First-principles data

r2SCAN + spin-orbit coupling run on Ca3Te2Se [Immm], electrons finished: highest power factor over relaxation time (300 K) = 11 ×10¹⁰ W/(m K² s), highest power factor over relaxation time (600 K) = 28 ×10¹⁰ W/(m K² s), highest power factor over relaxation time (900 K) = 48 ×10¹⁰ W/(m K² s)
HSE06 + spin-orbit coupling run on In3SiF7 [Cm], electrons finished: highest power factor over relaxation time (300 K) = 6.5 ×10¹⁰ W/(m K² s), highest power factor over relaxation time (600 K) = 16 ×10¹⁰ W/(m K² s), highest power factor over relaxation time (900 K) = 27 ×10¹⁰ W/(m K² s)
HSE06 + spin-orbit coupling run on K2LiBO3 [C2, No. 5], holes in the valence band (remark: The holes are so heavy that they may hop rather than move in bands, which the calculation assumes) finished: highest power factor over relaxation time (300 K) = 9.5 ×10¹⁰ W/(m K² s), highest power factor over relaxation time (600 K) = 8.6 ×10¹⁰ W/(m K² s), highest power factor over relaxation time (900 K) = 7.8 ×10¹⁰ W/(m K² s)
r2SCAN + spin-orbit coupling run on BaErCuS3 [Cmcm, No. 63], n-type carriers finished: highest power factor over relaxation time (300 K) = 3.7 ×10¹⁰ W/(m K² s), highest power factor over relaxation time (600 K) = 10 ×10¹⁰ W/(m K² s), highest power factor over relaxation time (900 K) = 19 ×10¹⁰ W/(m K² s)
r2SCAN + spin-orbit coupling run on Mg5CdS6 [C2/m, No. 12], holes in the valence band finished: highest power factor over relaxation time (300 K) = 25 ×10¹⁰ W/(m K² s), highest power factor over relaxation time (600 K) = 50 ×10¹⁰ W/(m K² s), highest power factor over relaxation time (900 K) = 69 ×10¹⁰ W/(m K² s)
HSE06 + spin-orbit coupling run on Ag5BiF8 [I-4m2, No. 119], holes in the valence band finished: highest power factor over relaxation time (300 K) = 10 ×10¹⁰ W/(m K² s), highest power factor over relaxation time (600 K) = 20 ×10¹⁰ W/(m K² s), highest power factor over relaxation time (900 K) = 24 ×10¹⁰ W/(m K² s)
r2SCAN + spin-orbit coupling run on Cs2AgSbCl6 double perovskite [Fm-3m, No. 225], holes in the valence band finished: highest power factor over relaxation time (300 K) = 15 ×10¹⁰ W/(m K² s), highest power factor over relaxation time (600 K) = 36 ×10¹⁰ W/(m K² s), highest power factor over relaxation time (900 K) = 52 ×10¹⁰ W/(m K² s)
HSE06 + spin-orbit coupling run on BaYGaS4 [P21/m], electrons finished: highest power factor over relaxation time (300 K) = 3.3 ×10¹⁰ W/(m K² s), highest power factor over relaxation time (600 K) = 9.0 ×10¹⁰ W/(m K² s), highest power factor over relaxation time (900 K) = 16 ×10¹⁰ W/(m K² s)
HSE06 + spin-orbit coupling run on RbInTe2 [I4/mcm, No. 140], holes in the valence band finished: highest power factor over relaxation time (300 K) = 7.7 ×10¹⁰ W/(m K² s), highest power factor over relaxation time (600 K) = 22 ×10¹⁰ W/(m K² s), highest power factor over relaxation time (900 K) = 33 ×10¹⁰ W/(m K² s)
r2SCAN + spin-orbit coupling run on ZnHfN2 [I41/amd, No. 141], holes in the valence band finished: highest power factor over relaxation time (300 K) = 16 ×10¹⁰ W/(m K² s), highest power factor over relaxation time (600 K) = 43 ×10¹⁰ W/(m K² s), highest power factor over relaxation time (900 K) = 68 ×10¹⁰ W/(m K² s)
r2SCAN + spin-orbit coupling run on Sr2TaN3 [C2/c], holes finished: highest power factor over relaxation time (300 K) = 12 ×10¹⁰ W/(m K² s), highest power factor over relaxation time (600 K) = 16 ×10¹⁰ W/(m K² s), highest power factor over relaxation time (900 K) = 18 ×10¹⁰ W/(m K² s)
HSE06 + spin-orbit coupling run on AgCu(BF4)2 [P-3m1, No. 164], n-type carriers finished: highest power factor over relaxation time (300 K) = 3.4 ×10¹⁰ W/(m K² s), highest power factor over relaxation time (600 K) = 9.5 ×10¹⁰ W/(m K² s), highest power factor over relaxation time (900 K) = 17 ×10¹⁰ W/(m K² s)
r2SCAN + spin-orbit coupling run on MgTe [R3m, No. 160], holes in the valence band finished: highest power factor over relaxation time (300 K) = 7.5 ×10¹⁰ W/(m K² s), highest power factor over relaxation time (600 K) = 19 ×10¹⁰ W/(m K² s), highest power factor over relaxation time (900 K) = 30 ×10¹⁰ W/(m K² s)
r2SCAN + spin-orbit coupling run on CaRh2Ge2 [I4/mmm], holes (remark: The undoped crystal's own electrons and holes change the coefficient by 10 μV/K or more up to 10²¹ per cm³ at 300 K, up to 10²¹ at 600 K and up to 10²¹ at 900 K, and the second set's often at heavier doping and lower temperature too. Those values hang on the overlap, and on giving electrons and holes the same relaxation time. HSE06 gives these bands no gap) finished: highest power factor over relaxation time (300 K) = 0.0051 ×10¹⁰ W/(m K² s), highest power factor over relaxation time (600 K) = 0.017 ×10¹⁰ W/(m K² s), highest power factor over relaxation time (900 K) = 0.085 ×10¹⁰ W/(m K² s)
r2SCAN + spin-orbit coupling run on NiPt2Se6 [C2/m, No. 12], holes in the valence band (remark: The undoped crystal's own electrons and holes change the coefficient by 10 μV/K or more up to 10²⁰ per cm³ at 300 K, up to 10²⁰ at 600 K and up to 10²¹ at 900 K, and the second set's often at heavier doping and lower temperature too. Those values, of which some even have their sign reversed, hang on the overlap, and on giving electrons and holes the same relaxation time. r2SCAN can close a real gap. HSE06 gives these bands a gap of 0.11 eV) finished: highest power factor over relaxation time (300 K) = 2.8 ×10¹⁰ W/(m K² s), highest power factor over relaxation time (600 K) = 6.6 ×10¹⁰ W/(m K² s), highest power factor over relaxation time (900 K) = 8.0 ×10¹⁰ W/(m K² s)
r2SCAN + spin-orbit coupling run on BaGeTeO6 [P-6c2], electrons finished: highest power factor over relaxation time (300 K) = 2.9 ×10¹⁰ W/(m K² s), highest power factor over relaxation time (600 K) = 8.4 ×10¹⁰ W/(m K² s), highest power factor over relaxation time (900 K) = 14 ×10¹⁰ W/(m K² s)
HSE06 + spin-orbit coupling run on La2YScO6 [P21/c, No. 14], holes in the valence band finished: highest power factor over relaxation time (300 K) = 16 ×10¹⁰ W/(m K² s), highest power factor over relaxation time (600 K) = 22 ×10¹⁰ W/(m K² s), highest power factor over relaxation time (900 K) = 23 ×10¹⁰ W/(m K² s)
HSE06 + spin-orbit coupling run on SrGaAlTe4 [P4/nbm, No. 125], holes in the valence band finished: highest power factor over relaxation time (300 K) = 6.0 ×10¹⁰ W/(m K² s), highest power factor over relaxation time (600 K) = 17 ×10¹⁰ W/(m K² s), highest power factor over relaxation time (900 K) = 27 ×10¹⁰ W/(m K² s)
r2SCAN + spin-orbit coupling run on InSbS [Cm, No. 8], holes in the valence band (remark: The undoped crystal's own electrons and holes change the coefficient by 10 μV/K or more up to 10¹⁸ per cm³ at 900 K, and the second set's often at heavier doping and lower temperature too. Those values hang on the gap, and on giving electrons and holes the same relaxation time. r2SCAN usually makes a gap too narrow. HSE06 gives these bands a gap of 1.22 eV) finished: highest power factor over relaxation time (300 K) = 8.4 ×10¹⁰ W/(m K² s), highest power factor over relaxation time (600 K) = 18 ×10¹⁰ W/(m K² s), highest power factor over relaxation time (900 K) = 30 ×10¹⁰ W/(m K² s)
r2SCAN + spin-orbit coupling run on La2MgHfO6 [P21/c], holes finished: highest power factor over relaxation time (300 K) = 10 ×10¹⁰ W/(m K² s)
HSE06 + spin-orbit coupling run on trigonal SrGe2, n-type carriers finished: highest power factor over relaxation time (300 K) = 6.0 ×10¹⁰ W/(m K² s), highest power factor over relaxation time (600 K) = 28 ×10¹⁰ W/(m K² s), highest power factor over relaxation time (900 K) = 61 ×10¹⁰ W/(m K² s)
r2SCAN + spin-orbit coupling run on zeta-V2O5, holes in the valence band (remark: The holes are so heavy that they may hop rather than move in bands, which the calculation assumes) finished: highest power factor over relaxation time (300 K) = 6.5 ×10¹⁰ W/(m K² s), highest power factor over relaxation time (600 K) = 8.1 ×10¹⁰ W/(m K² s), highest power factor over relaxation time (900 K) = 10 ×10¹⁰ W/(m K² s)
r2SCAN + spin-orbit coupling run on Ca5Ta4O15 [P-3m1, No. 164], holes in the valence band finished: highest power factor over relaxation time (300 K) = 4.9 ×10¹⁰ W/(m K² s), highest power factor over relaxation time (600 K) = 18 ×10¹⁰ W/(m K² s), highest power factor over relaxation time (900 K) = 27 ×10¹⁰ W/(m K² s)
r2SCAN + spin-orbit coupling run on Ca4(CN2)N2 [Pnma], holes finished: highest power factor over relaxation time (300 K) = 9.6 ×10¹⁰ W/(m K² s), highest power factor over relaxation time (600 K) = 12 ×10¹⁰ W/(m K² s), highest power factor over relaxation time (900 K) = 12 ×10¹⁰ W/(m K² s)